DFT results

Calculations on TlAgMnSnBr$_6$ (R3) with MACE-MPA-0 (machine-learned potential) yield a conventional cell volume (hexagonal axes) of 967.3 Å³, a number of formula units Z of 3 and a volume per atom of 32.24 Å³.

Calculations on MgPb2SnTeS3 (Pm) with PBEsol yield a cell volume V (8 atoms) of 204.2 Å³.

Calculations on MoTaSe4 (C2/m) with r2SCAN+rVV10 yield a cell volume V of 257.3 Å³ and a number of formula units Z of 2.

Calculations on Ti$_6$Fe$_7$Al$_{16}$ (Fm$\bar{3}$m) with r2SCAN yield a volume of the conventional unit cell of 1667 Å³ and a number of atoms in the cell of 116.

Calculations on ordered W$_2$MoZr$_{0.5}$Ti$_{0.5}$S$_8$ (Amm2) with rev-vdW-DF2 yield a unit cell volume of 889.0 Å³, a number of atoms in the cell of 48 and a volume per atom of 18.52 Å³.

Calculations on NaZnCdGaO$_4$ (I$\bar{4}$) with MACE-MPA-0 (machine-learned potential) yield a unit-cell volume of 223.7 Å³ and a number of atoms in the cell of 16.

Calculations on Sc3NTe3 (P-62m) with PBEsol yield a conventional cell volume of 165.3 Å³, a number of atoms in the cell of 7 and a volume per atom of 23.61 Å³.

With r2SCAN+U, we obtain for GdMnO3 (Pnma) a unit cell volume (Z = 4) of 233.4 Å³.